{"compound": "WRh2", "space_group": "Cmcm", "method": "SevenNet-0 (machine-learned potential)", "conventional cell volume [Å³]": 176.3, "number of formula units Z": 4, "volume per atom [Å³]": 14.69}
{"compound": "Al2ZrO5", "space_group": "Cmcm", "method": "r2SCAN meta-GGA", "conventional cell volume [Å³]": 356.7, "number of atoms in the cell": 32}
{"compound": "Ge3Si5", "space_group": "Pmm2", "method": "GFN1-xTB (tight binding)", "conventional cell volume (8 atoms) [Å³]": 182.5}
{"compound": "SbVO4", "space_group": "C2", "method": "DFT (PBEsol)", "conventional cell volume [Å³]": 196.3, "number of atoms in the cell": 12}
{"compound": "CdSnO2", "space_group": "P4mm", "method": "rev-vdW-DF2", "conventional cell volume [Å³]": 69.64, "number of formula units Z": 1}
{"compound": "GdLi2Au3", "space_group": "P4/mmm", "method": "SevenNet-l3i5 (machine-learned potential)", "conventional cell volume (Z = 1) [Å³]": 113.3}
{"compound": "H6NiO3F3", "space_group": "R3m", "method": "vdW-DF-C09", "conventional cell volume (hexagonal axes, Z = 3) [Å³]": 304.9}
{"compound": "Ba3ZrTi2O9", "space_group": "P4mm", "method": "r2SCAN meta-GGA", "conventional cell volume (Z = 1) [Å³]": 203.1, "volume per atom [Å³]": 13.54}
{"compound": "Ba3CaSe4", "space_group": "Pm-3m", "method": "r2SCAN meta-GGA", "conventional cell volume (8 atoms) [Å³]": 275.9}
{"compound": "CoAsS", "space_group": "P2_13", "method": "r2SCAN meta-GGA", "conventional cell volume [Å³]": 171.6, "number of atoms in the cell": 12}
{"compound": "PdAgO2", "space_group": "R-3m", "method": "MACE-MPA-0 (machine-learned potential)", "conventional cell volume (hexagonal axes) [Å³]": 170.2, "number of formula units Z": 3}
{"compound": "La2AgSi2", "space_group": "C2/m", "method": "DFT (PBEsol)", "conventional cell volume (Z = 4) [Å³]": 467.9, "volume per atom [Å³]": 23.39}
{"compound": "BaSrHf2O6", "space_group": "Cmmm", "method": "DFT (PBE)", "conventional cell volume [Å³]": 288.2, "number of formula units Z": 2}
{"compound": "NiZnInSb", "space_group": "P3m1", "method": "DFT (PBE)", "conventional cell volume (Z = 1) [Å³]": 79.21, "volume per atom [Å³]": 19.80}
{"compound": "As3Se2S", "space_group": "P-3m1", "method": "DFT-LDA", "conventional cell volume (6 atoms) [Å³]": 122.8}
{"compound": "Ba2Mg2P2O", "space_group": "I4/mmm", "method": "r2SCAN meta-GGA", "conventional cell volume (14 atoms) [Å³]": 313.1}